Computed values

ZnCuTeF (space group P4/nmm, no. 129) by r2SCAN meta-GGA -> enthalpy of formation -0.81 eV atom⁻¹
GaV4S8 (space group F-43m, no. 216), (100) face, 4 S termination above 2 V by r2SCAN meta-GGA -> average surface stress (f_xx + f_yy)/2 (positive in tension) 1.3 N/m